NbS2F2 [P-1], 2D slab, 1 layer thick by r²SCAN+D3(BJ) => cleavage energy 0.29 J/m²
smirnite (Bi2O5Te) by r²SCAN+rVV10 and r²SCAN => electron Frohlich coupling 3.01, electron polaron binding 119 meV, electron polaron mass 1.6 m_e, hole Frohlich coupling 4.21, hole polaron binding 171 meV, hole polaron mass 4.8 m_e
Zr3P [P42/n], (2 1 1) face by r²SCAN => surface energy 1.87 J/m²
yttrium fluoride (YF3) [Cmcm], conduction-band electrons by HSE06+SOC => Seebeck coefficient at 600 K (doping 1e+18 per cm³) -638 μV/K, Seebeck coefficient at 600 K (doping 1e+19 per cm³) -440 μV/K, Seebeck coefficient at 600 K (doping 1e+20 per cm³) -248 μV/K, Seebeck coefficient at 600 K (doping 1e+21 per cm³) -98 μV/K
RhCrF6 [P312] by r²SCAN+U => net moment 0.00 μB per atom
InZn2Au4Mg [R-3m] by r²SCAN => mean Bader charge (Mg) 1.64 e, mean Bader charge (Au) -0.88 e, mean Bader charge (Zn) 0.54 e, mean Bader charge (In) 0.80 e
NiCs2H4 [I4/mmm] by r²SCAN shifted to the HSE06 gap => refractive index at long wavelengths 1.70, electronic permittivity 2.90, refractive index at 589 nm 1.77, birefringence at long wavelengths 0.024, birefringence at 589 nm 0.079, Abbe number 10
TaV2Ga [P4/mmm] by r²SCAN => field gradient Vzz (Ta) 14.1 ×10²¹ V/m², field gradient's asymmetry (Ta) 0.00, quadrupole coupling size (Ta) 1079 MHz, highest NQR line (Ta) 231 MHz, field gradient Vzz (V) -2.98 ×10²¹ V/m², field gradient's asymmetry (V) 0.00
hexagonal La2O3 [P-3m1], Hf on La's site next to a vacancy of La by HSE (remark: the host may rearrange around v_La(0)) => binding energy (positive if they attract) (Hf_La(+1) + v_La(0) → Hf_La–v_La(+1)) 0.53 eV
W11V5 [P4/mmm] by r²SCAN => permittivity at 633 nm (ε1) -1.2, permittivity at 633 nm (ε2) 25
MoPr6O12 [R-3] by r²SCAN shifted to the HSE06 gap => refractive index at 589 nm (across c) 2.20, refractive index at 589 nm (along c) 2.16
SnZnSbAs [I212121] by r²SCAN+rVV10 => rms displacement at 298 K (Zn, a) 0.122 Å, rms displacement at 298 K (Zn, b) 0.123 Å, rms displacement at 298 K (Zn, c) 0.119 Å, rms displacement at 298 K (Sn, a) 0.107 Å, rms displacement at 298 K (Sn, b) 0.107 Å, rms displacement at 298 K (Sn, c) 0.105 Å
Gd2SnAt2 [P-3m1] by r²SCAN+rVV10 => mean electron mass 0.39 electron masses
WNb14Ta [Cmmm] by r²SCAN => plasma frequency 7.09 eV, rms Fermi velocity 5.18 ×10⁵ m/s, resistivity times mean free path 5.47 ×10⁻¹⁶ Ω m², lowest plasma frequency 6.59 eV, highest plasma frequency 8.00 eV, resistivity times mean free path along best axis 4.33 ×10⁻¹⁶ Ω m²
ZnK4As2 [R-3m] by r²SCAN+SOC (remark: The undoped crystal's own electrons and holes change the coefficient by 10 μV/K or more up to 10¹⁸ per cm³ at 900 K, and the second set's often at heavier doping and lower temperature too. Those values hang on the gap, and on giving electrons and holes the same relaxation time. r2SCAN usually makes a gap too narrow. HSE06 gives these bands a gap of 1.41 eV) => undoped Seebeck coefficient with scattering by density of states (900 K) -590 μV/K
CuMgO2 [Cmme], -3% strain applied along the [010] axis by SevenNet-0 (machine-learned potential) => lowest optical phonon at the zone centre (negative if imaginary) 113.1 cm⁻¹
Ga2Au2SeS3 [Cm] by HSE => volume 25.1 Å³ per atom
Pt5Sb2 [C2/c], 121Sb Mössbauer resonance by r²SCAN => isomer shift against InSb (Sb) 1.17 mm/s, quadrupole coupling (Sb) 3.07 mm/s, field gradient Vzz (Sb) -7.00 ×10²¹ V/m², field gradient's asymmetry (Sb) 0.27
PdCu3Zn6 [P21/m] by r²SCAN => volume 13.1 Å³ per atom
Ca3Na2Cl8 [C2/m] by r²SCAN+rVV10 => energy of formation -2.57 eV per atom
SnCdCu2SeS3 [P1] by GGA-PBEsol (remark: doubtful: the gap is so narrow that the bands may be crossed or inverted) => calculated band gap 0.02 eV
NaInSn2Br8 [P2/m] by r²SCAN+rVV10 => electron mass (at 20° from c) 0.86 m_e, electron mass (at 20° from the normal to the bc plane) 2.2 m_e, electron mass (along b) 2.5 m_e
SnPd3La4 [Pmm2], interstitial boron atom (B_i) by r²SCAN => binding energy of one added B atom -0.66 eV, volume that one added B atom takes up 8.4 Å³, change of the cell's net moment with one B atom added 0.00 μB
ordered Ba0.25Sr0.75S [P4/mmm] by r²SCAN+rVV10 => nearest neighbours (Sr–S) 2.97 Å, nearest neighbours (Ba–S) 3.06 Å